Calculated properties

Within r²SCAN, ZnV$_4$Si$_3$ (space group C2/m, No. 12) is found to have a density of 5.58 g/cm³, an energy above competing phases of 66 meV/atom, a cohesive energy of 4.72 eV/atom and a states at Fermi level of 0.56 per eV per atom.
amorphous Sb$_{0.52}$S$_{0.34}$Ge$_{0.14}$ was studied in r2SCAN+rVV10 (remark: a learned potential made the glass), where its density equals 4.847 g/cm³, its Young's modulus equals 29.312 GPa, its mean coordination equals 2.897, its mean bond length equals 2.627 Å and its formation energy equals -0.056 eV/atom.
Y$_2$BaF$_8$ (space group C2/m, No. 12) was studied in r²SCAN, where its density equals 5.04 g/cm³, its energy above competing phases equals -6 meV/atom and its cohesive energy equals 6.01 eV/atom. Measurements on Y2BaF8 (C2/m) find a density of 4.97 g/cm³ (monoclinic, single crystal).
Within GGA-PBEsol, HfNb2Sn (space group P42/mmc) is found to have a density of 10.51 g/cm³, an energy above competing phases of 61 meV/atom and a states at Fermi level of 1.56 per eV per atom.